PbCuAsS3 [Pmn21] (r²SCAN-relaxed geometry) was studied in HISS, where its calculated direct band gap equals 2.02 eV. Measurements on it find a band gap of 1.33 eV (295 K).
Within r²SCAN, HfCrRuAl [F-43m] is found to have an enthalpy of formation of -0.57 eV per atom.
Within MACE-MPA-0 (machine-learned potential), SrGa2O4 [Pnma] is found to have a bulk modulus of 146 GPa.
Tb(10-10) grown on PdCu3(100) was studied in r²SCAN+rVV10, where its work of separation equals 3.46 J m-2, its shortest film–substrate distance equals 2.57 angstrom and its work function difference (Tb minus PdCu3) equals -1.49 eV.
Within r²SCAN+rVV10, Cs2Ag2ZrTe4 [C222] is found to have a main component Vzz of the EFG tensor at Cs of -3.10 ×10²¹ V/m², a η of the EFG at Cs of 0.33, a magnitude of the Cs quadrupole coupling constant of 0.257 MHz, a highest zero-field quadrupole resonance frequency of the Cs nuclei of 0.055 MHz, a main component Vzz of the EFG tensor at Zr of 0.081 ×10²¹ V/m² and a η of the EFG at Zr of 0.75.
Within r²SCAN, CaLa2Ru6P6 [Immm] is found to have a bare conduction-electron plasma energy Ep of 3.28 eV, a smallest principal Drude plasma energy ħω_p of 2.52 eV, a lowest-energy plasmon of 18.08 eV, a solar absorptivity of the opaque material of 51 %, a visible transmittance T_vis at a film thickness of 10 nm of 31 % and a width of the hyperbolic frequency range of 0.00 eV.
Within r²SCAN+rVV10, Sr4SeS3 [C2/m] is found to have a κL along a at room temperature (BTE, r2SCAN) of 7.55 W/(m K), a b-axis lattice thermal conductivity at room temperature from the Boltzmann transport equation with r2SCAN of 8.11 W/(m K), a lattice contribution to the c-axis thermal conductivity at room temperature from Boltzmann transport theory at the r2SCAN level of 6.76 W/(m K), a phonon mean-free-path at a normalised accumulated thermal conductivity of 0.5 at room temperature (Peierls–Boltzmann equation, r²SCAN) of 45.0 nm, an isotropic average of the lattice thermal conductivity tensor at room temperature without isotopic disorder (phonon Boltzmann equation, r2SCAN meta-GGA) of 7.56 W/(m K) and a 4-phonon to total scattering rate ratio for heat-carrying modes (phonon BTE, r2SCAN, 300 K) of 7.1 %.
Within r²SCAN+rVV10, Fm-3m Ni(111) on P-3m1 SrZn2P2(0001) is found to have a shortest film–substrate distance of 2.37 angstrom and an interface dipole (ID) of 1.16 eV.
Within optB86b-vdW, L12 Pt3Al (remark: without LO-TO splitting) is found to have a maximum zone-center phonon frequency (no LO-TO splitting) of 214 cm-1.
A Cl atom occupying a Se lattice site (Cl_Se) in AgZn2GaSe4 [I-42m] (1-in-16 replacement) was studied in HSE (remark: doubtful: it includes the strain energy of another functional's geometry), where its ΔE_sub equals 1.27 eV.
Within r²SCAN+rVV10, Rb2GeP2 [Ibam] is found to have a conduction-band effective mass along c of 0.49 m₀, an electron mass parallel to the a-axis of 1.8 m₀ and an effective electron mass in the b direction of 6.2 m₀.
Ba4MnTaO8 [Cmmm] was studied in r²SCAN+U, where its pressure coefficient of the band gap dE_g/dP equals -9.3 meV/GPa, its calculated derivative of the band gap with respect to ln V equals 1.01 eV, its calculated derivative of the smallest direct gap with respect to ln V equals 1.03 eV, its relative change in magnetic moment per unit volumetric strain, (dM/M)/(dV/V) equals 0.14 and its bulk modulus equals 108 GPa.
Within r²SCAN+rVV10, cubic La(111) grown on Zr5Si3(10-11) is found to have a work of separation of 2.48 J m-2, a shortest film–substrate distance of 2.94 angstrom and a work function difference (La minus Zr5Si3) of -0.126 eV.
Li14Mn2S9 [P-3] was studied in r²SCAN, where its E above hull equals 15 meV atom⁻¹, its cohesive energy Ec equals 3.64 eV per atom and its crystallographic density Dx equals 1.94 g/cm3.
Within GGA-PBEsol, Ga2AlP3 [P3m1] is found to have a lowest q = 0 optical phonon frequency ν_opt (minus sign if imaginary) of 49.34 cm-1.
Within HSE, Cs2ZrBr5I [I4mm] is found to have a lowest q = 0 optical phonon frequency ν_opt (minus sign if imaginary) of 14.10 cm-1.